- melt-quenched amorphous Hf₀.₃₇Zr₀.₃₆Al₀.₂₇O₁.₈₆₅: r2SCAN (remark: a learned potential made the glass) static relative permittivity 16.9
- amorphous Zr83Hf17 oxide: r2SCAN (remark: a learned potential made the glass) static relative permittivity 22.803
- melt-quenched amorphous Ge₀.₂₉Sb₀.₂₈S₀.₄₃: r2SCAN (remark: a learned potential made the glass) static relative permittivity 22.230
- amorphous Hf91Si9 oxide: r2SCAN (remark: a learned potential made the glass) static relative permittivity 17.717
- melt-quenched amorphous HfAlOxNy (Hf:Al = 57:43, O:N = 89:11): r2SCAN (remark: a learned potential made the glass) static relative permittivity 14.879
- amorphous In0.67Ga0.25Si0.08Ox: r2SCAN (remark: a learned potential made the glass) static relative permittivity 14.4
- melt-quenched amorphous Si₀.₆₂Al₀.₃Zn₀.₀₈O₁.₇₇: r2SCAN (remark: a learned potential made the glass) static relative permittivity 5.26
- melt-quenched amorphous Hf₀.₆₁La₀.₃₉O₁.₈₀₅: r2SCAN (remark: a learned potential made the glass) static relative permittivity 22.772
- melt-quenched amorphous Zr₀.₉₁Ti₀.₀₉O₂: r2SCAN (remark: a learned potential made the glass) static relative permittivity 24.072
- melt-quenched amorphous Al₀.₈₃Nb₀.₁₇O₁.₆₇: r2SCAN (remark: a learned potential made the glass) static relative permittivity 11.160
- amorphous Ge5S71Se24: r2SCAN (remark: a learned potential made the glass) static relative permittivity 5.090